compound  symmetry  method  remark  result
Ag1 Cu2 Se1 Te1  P21/m  r²SCAN  -  reflectance at 450 nm 30 %; reflectance at 550 nm 23 %; reflectance at 633 nm 13 %; reflectance at 650 nm 11 %
ThP(100) grown on Cu(100)  -  r2SCAN+rVV10  -  work of separation 2.09 J/m^2; minimum atom–atom distance between film and substrate 2.52 angstrom; Φ(ThP) − Φ(Cu) -1.76 eV
GaP(110)/Lu2Si2O7(110) heterostructure  -  r2SCAN+rVV10 with HSE06 band edges  -  valence band lineup (GaP measured from Lu2Si2O7) 3.39 eV; conduction band lineup (GaP measured from Lu2Si2O7) -1.12 eV
amorphous Si39Ge26Te35  -  r2SCAN+rVV10  a learned potential made the glass  mass per unit volume 4.42 g cm⁻³